DFT results

## monoclinic BiHoSr₂O₆ (P2₁/c)
DFT (r2SCAN) results
cell volume (Z = 2): 294.8 Å³

## CaSnW2O8 (C2)
r2SCAN+U results
cell volume: 329.3 Å³
number of formula units Z: 2

## monoclinic XeF₃ (P2₁/c)
rVV10 results
cell volume: 291.5 Å³
number of atoms in the cell: 16

## orthorhombic GaLiCs₂As₂ (Pmma)
HSE06+D3 results
cell volume: 357.2 Å³
number of formula units Z: 2
volume per atom: 29.77 Å³

## tetragonal AlCuW (P4/nmm)
hybrid DFT (HSE06) results
cell volume (6 atoms): 85.97 Å³

## triclinic Bi₁₆MoMg₇Ca₁₆ (P1)
r2SCAN+rVV10 results
cell volume (Z = 1): 1229 Å³

## orthorhombic GeSi₂O₆ (C222)
DFT-PBEsol results
cell volume: 263.3 Å³
number of formula units Z: 2

## K3Ag2FeCl9 (C2/m)
r2SCAN+U+rVV10 results
cell volume: 749.4 Å³
number of formula units Z: 2

## monoclinic Sn₆SiGe₅ (Cm)
DFT-PBEsol results
remark: doubtful: it relaxed to a cell whose proportions differ from the given one's by over 8%
cell volume (24 atoms): 676.6 Å³
volume per atom: 28.19 Å³

## chalcopyrite GaCuTe₂
DFT-PBEsol results
cell volume: 428.8 Å³
number of formula units Z: 4

## tetragonal NbUFrO₆ (P4₁)
DFT (r2SCAN) results
cell volume: 642.6 Å³
number of formula units Z: 4
volume per atom: 17.85 Å³

## Sb4B3N3 (P321)
DFT (r2SCAN) results
cell volume (Z = 1): 225.3 Å³
volume per atom: 22.53 Å³

## trigonal SnV₂O₆ (P-31m)
SevenNet-l3i5 (machine-learned potential) results
cell volume (Z = 1): 99.17 Å³

## hexagonal Bi₃LaO₆ (P6/m)
r2SCAN+rVV10 results
cell volume (20 atoms): 364.0 Å³
volume per atom: 18.20 Å³

## α-Zn₃P₂
hybrid DFT (HSE06) results
cell volume (40 atoms): 748.0 Å³

## rhombohedral In₅Ga₂As₂Sb₅ (R3m)
DFT (r2SCAN) results
cell volume (hexagonal axes): 1322 Å³
number of formula units Z: 3
volume per atom: 31.48 Å³

## Ni2SiO4 (Fd-3m)
hybrid DFT (HSE06) results
cell volume (56 atoms): 521.0 Å³

## V5O9 (P-1)
r2SCANh results
cell volume (Z = 2): 310.0 Å³
volume per atom: 11.07 Å³

## Y7Pt3 (P63mc)
DFT-PBEsol results
cell volume (Z = 2): 513.6 Å³

## rhombohedral K₃B₆O₁₀Cl (R3m)
hybrid DFT (HSE06) results
cell volume (hexagonal axes, Z = 3): 787.8 Å³

## rhombohedral KIF₆ (R-3)
rMS-RPBEl results
remark: doubtful: this method may have relaxed the cell to another structure than the given one
cell volume (hexagonal axes): 486.4 Å³
number of formula units Z: 3

## Ag2GeSTe2 (Cmc21)
hybrid DFT (HSE06) results
cell volume (Z = 4): 674.5 Å³
volume per atom: 28.11 Å³

## L21 SnNbNi₂
r2SCAN+D4 results
cell volume: 230.7 Å³
number of atoms in the cell: 16
volume per atom: 14.42 Å³

## rhombohedral C₄Cl₃CoO₄Pb (R3)
r2SCAN+D3(BJ) results
cell volume (hexagonal axes, 39 atoms): 785.2 Å³

## monoclinic PtSnHfTe₆ (Cm)
DFT (r2SCAN) results
cell volume (Z = 2): 577.0 Å³

## monoclinic HgCuPCl (P2₁/c)
r2SCAN+rVV10 results
cell volume: 317.3 Å³
number of formula units Z: 4
volume per atom: 19.83 Å³

## trigonal Cu₃Ca₂ (P-3m1)
DFT (r2SCAN) results
cell volume: 118.4 Å³
number of formula units Z: 1
volume per atom: 23.68 Å³

## rhombohedral LuNaS₂ (R-3m)
DFT (r2SCAN) results
cell volume (hexagonal axes, 12 atoms): 259.2 Å³

## monoclinic HfCrAgS₄ (P2/m)
PET-OMat-S (machine-learned potential) results
cell volume: 143.8 Å³
number of formula units Z: 1

## monoclinic SnNiTe₃ (P2₁/m)
r2SCAN+rVV10 results
cell volume: 1071 Å³
number of formula units Z: 8

## rhombohedral NbZrCN (R3m)
PET-OMat-S (machine-learned potential) results
cell volume (hexagonal axes, 12 atoms): 142.5 Å³
volume per atom: 11.88 Å³

## orthorhombic AuMnTlO₅ (Pbam)
r2SCAN+U results
cell volume: 389.4 Å³
number of formula units Z: 4